Computed values

With DFT-r2SCAN, we obtain for Pd₉CoMg₂ (P4/mmm, No. 123) an energy above hull (E_hull) of 26 meV atom⁻¹, a cohesion energy of 4.06 eV atom⁻¹, a N(EF) of 0.91 per eV per atom, a bare linear specific-heat coefficient γb of 25.7 mJ/(mol K²) and a crystal density of 9.92 g/cm3.
Calculations on Pt₃Ru (Pm3̄m, No. 221) with DFT-r2SCAN yield a directionally averaged linear coefficient of thermal expansion (CTE) at 300 K of 8.577 ppm/°C, a thermodynamic Grüneisen parameter γth at 300 K of 2.658, an isobaric heat capacity at 300 K of 102.24 J/(mol K) and a S at 298.15 K of 153.76 J/(mol K).
Calculations on Y7Ge (C2/m) with PET-OMat, harmonic, on a structure that the potential relaxed and DFT didn't yield a MLIP ratio of the top to the bottom of the first phonon gap (1 if gapless) of 1, a zero-point vibrational energy (ZPVE) from a machine-learning interatomic potential of 19.5 meV atom⁻¹ and a harmonic lattice entropy at 298 K from ML force field phonons of 350.4 J/(mol K).
Calculations on Zn₃Ca₂Sr₂ (R3̄m, No. 166) with DFT-r2SCAN yield an energy above hull (E_hull) of 68 meV atom⁻¹, a cohesion energy of 1.88 eV atom⁻¹, a N(EF) of 0.58 per eV per atom, a bare linear specific-heat coefficient γb of 9.52 mJ/(mol K²) and a crystal density of 3.50 g/cm3.
Calculations on non-crystalline Ni-B-Ta (40 at.% B and 10 at.% Ta, balance Ni) with DFT-r2SCAN (remark: a learned potential made the glass) yield a N(EF) of 0.45 per eV per atom and a noninteracting Sommerfeld coefficient of 1.3 ×10⁻⁴ k_B/K per atom.
Calculations on Co₂CaCP (Cmcm, No. 63) with DFT-r2SCAN yield an energy above hull (E_hull) of 120 meV atom⁻¹, a cohesion energy of 4.94 eV atom⁻¹, a N(EF) of 0.32 per eV per atom, a bare linear specific-heat coefficient γb of 3.80 mJ/(mol K²) and a crystal density of 5.35 g/cm3.
With DFT-r2SCAN, we obtain for InPd₉Nb₂ (P4/mmm, No. 123) an energy above hull (E_hull) of 44 meV atom⁻¹, a cohesion energy of 4.79 eV atom⁻¹, a N(EF) of 0.76 per eV per atom, a bare linear specific-heat coefficient γb of 21.6 mJ/(mol K²) and a crystal density of 11.22 g/cm3.
Calculations on Mn₂VGe (P4/mmm, No. 123) with PBEsol+DMFT yield a γel of 18.112 mJ/(mol K²).
With DFT-r2SCAN, we obtain for KSrVO4 (P212121) a vibrational entropy at 50 K of 14.0 J/(mol K), a vibrational entropy at 100 K of 51.8 J/(mol K), a vibrational entropy at 200 K of 119.7 J/(mol K), a vibrational entropy at 298 K of 170.8 J/(mol K), a vibrational entropy at 600 K of 276.5 J/(mol K) and a vibrational entropy at 1000 K of 361.2 J/(mol K).
Calculations on TbIr2Si2 (I4/mmm) with DFT-r2SCAN (remark: 4f levels left out) yield an energy above hull (E_hull) of 0.0 meV atom⁻¹, a N(EF) of 0.36 per eV per atom, a bare linear specific-heat coefficient γb of 4.30 mJ/(mol K²), a crystal density of 12.13 g/cm3 and a ΔHf (incl. SOC) of -1.168 eV atom⁻¹.
Calculations on Al₂Te₅ (C2/m, No. 12) with r2SCAN+rVV10 yield a heat capacity Cv at 50 K of 79.1 J/(mol K), a heat capacity Cv at 100 K of 122.5 J/(mol K), a heat capacity Cv at 200 K of 154.7 J/(mol K), a heat capacity Cv at 298 K of 164.5 J/(mol K), a heat capacity Cv at 600 K of 172.2 J/(mol K) and a heat capacity Cv at 1000 K of 173.6 J/(mol K).
With PBEsol+DMFT, we obtain for VPt (P4/mmm) a γel of 4.630 mJ/(mol K²).
Calculations on V₃Ti₅C₂N₂(010) (Cm, No. 8) (6.8 Å thick film) with PBEsol+DMFT yield a γel of 44.69 mJ/(mol K²).
With DFT-r2SCAN, we obtain for CaSr₂O₃ (Fddd, No. 70) a heat capacity Cv at 50 K of 21.6 J/(mol K), a heat capacity Cv at 100 K of 66.6 J/(mol K), a heat capacity Cv at 200 K of 115.2 J/(mol K), a heat capacity Cv at 298 K of 132.0 J/(mol K), a heat capacity Cv at 600 K of 144.6 J/(mol K) and a heat capacity Cv at 1000 K of 147.6 J/(mol K).
With DFT-r2SCAN, we obtain for amorphous W60Si20N20 (remark: a learned potential made the glass) a N(EF) of 0.43 per eV per atom and a noninteracting Sommerfeld coefficient of 1.2 ×10⁻⁴ k_B/K per atom.
Calculations on Nb₂WS₆ (P6̄m2, No. 187) (under an applied pressure of 1.5 GPa) with PBEsol+DMFT yield a γel of 14.931 mJ/(mol K²).
Calculations on AgRh2Te4 (Fd-3m) with r2SCAN+rVV10 yield an energy above hull (E_hull) of 35 meV atom⁻¹, a cohesion energy of 3.92 eV atom⁻¹, a N(EF) of 0.41 per eV per atom, a bare linear specific-heat coefficient γb of 6.79 mJ/(mol K²), a crystal density of 7.74 g/cm3 and a ΔHf (incl. SOC) of -0.377 eV atom⁻¹.
Calculations on MnCrTiC (P4/nmm, No. 129) (double counting: fixed, bands: r2scan, kelvin: 600) with r2SCAN+DMFT at 600 K with a fixed double counting yield a magnetic-ion contribution to the states at the poorer edge of the DMFT gap (0 if there is no gap or a wide band sets it) of 0.00 % and an electronic heat capacity coefficient by DMFT of 14.0 mJ/(mol K²).
Calculations on InPt₂Mg (Pmm2, No. 25) with DFT-r2SCAN yield an energy above hull (E_hull) of 53 meV atom⁻¹, a cohesion energy of 4.58 eV atom⁻¹, a N(EF) of 0.25 per eV per atom, a bare linear specific-heat coefficient γb of 2.36 mJ/(mol K²), a crystal density of 13.17 g/cm3 and a ΔHf (incl. SOC) of -0.673 eV atom⁻¹.
With PBEsol+DMFT, we obtain for gadolinium copper oxide (Gd₂CuO₄) (I4/mmm, No. 139) (uniaxial strain ∥ [100]: -2.4%, transverse dimensions constant) a γel of 3.346 mJ/(mol K²).
Calculations on Cu₃Ni (Pm3̄m, No. 221) with DFT-r2SCAN yield a Cp at 300 K of 96.8 J/(mol K), a heat capacity per unit mass at 300 K of 0.389 kJ/(kg K) and an electronic part of the specific heat of 1.6 J/(mol K).
Calculations on InGaAsP (R3m) with r2SCAN+rVV10 yield a vibrational entropy at 50 K of 18.4 J/(mol K), a vibrational entropy at 100 K of 46.8 J/(mol K), a vibrational entropy at 200 K of 96.0 J/(mol K), a vibrational entropy at 298 K of 131.2 J/(mol K), a vibrational entropy at 600 K of 197.6 J/(mol K) and a vibrational entropy at 1000 K of 248.0 J/(mol K).
Calculations on Sr2MgTcO6 (Fm-3m) with DFT-r2SCAN yield an energy above hull (E_hull) of 0.0 meV atom⁻¹, a cohesion energy of 5.47 eV atom⁻¹, a N(EF) of 0.35 per eV per atom, a bare linear specific-heat coefficient γb of 8.2 mJ/(mol K²) and a crystal density of 5.38 g/cm3.
Calculations on NbRh2Co (P4/mmm) with PBEsol+DMFT yield a γel of 8.384 mJ/(mol K²).
With DFT-r2SCAN, we obtain for HfInH (P-6m2) an energy above hull (E_hull) of 0.0 meV atom⁻¹, a cohesion energy of 4.13 eV atom⁻¹, a N(EF) of 0.26 per eV per atom, a bare linear specific-heat coefficient γb of 1.86 mJ/(mol K²), a crystal density of 10.34 g/cm3 and a ΔHf (incl. SOC) of -0.430 eV atom⁻¹.
With PBEsol+DMFT, we obtain for TaRu4 (I4/m) a γel of 13.200 mJ/(mol K²).
Calculations on Pt₂RuSc₃(110) (P4/mmm, No. 123) (4.6 Å thick film) with PBEsol+DMFT yield a γel of 7.764 mJ/(mol K²).
With DFT-r2SCAN, we obtain for ZnPd₆V₂ (Fmmm, No. 69) an energy above hull (E_hull) of 99 meV atom⁻¹, a cohesion energy of 4.21 eV atom⁻¹, a N(EF) of 0.70 per eV per atom, a bare linear specific-heat coefficient γb of 14.94 mJ/(mol K²) and a crystal density of 10.17 g/cm3.
Calculations on Zr6TaIr5 (Cmmm) with DFT-r2SCAN yield an energy above hull (E_hull) of 117 meV atom⁻¹, a cohesion energy of 7.22 eV atom⁻¹, a N(EF) of 0.52 per eV per atom, a bare linear specific-heat coefficient γb of 14.8 mJ/(mol K²), a crystal density of 12.96 g/cm3 and a ΔHf (incl. SOC) of -0.733 eV atom⁻¹.
With PBEsol+DMFT, we obtain for Sr2Ni3 (Cmce) a γel of 8.705 mJ/(mol K²).
With DFT-r2SCAN, we obtain for SnInPd (F4̄3m, No. 216) an energy above hull (E_hull) of 0.0 meV atom⁻¹, a cohesion energy of 3.69 eV atom⁻¹, a N(EF) of 0.33 per eV per atom, a bare linear specific-heat coefficient γb of 2.31 mJ/(mol K²), a crystal density of 8.52 g/cm3 and a ΔHf (incl. SOC) of -0.435 eV atom⁻¹.
Calculations on V2Fe21B6 (Fm-3m) with DFT-r2SCAN yield an energy above hull (E_hull) of 48 meV atom⁻¹, a cohesion energy of 5.16 eV atom⁻¹, a N(EF) of 0.59 per eV per atom, a bare linear specific-heat coefficient γb of 40.0 mJ/(mol K²) and a crystal density of 7.36 g/cm3.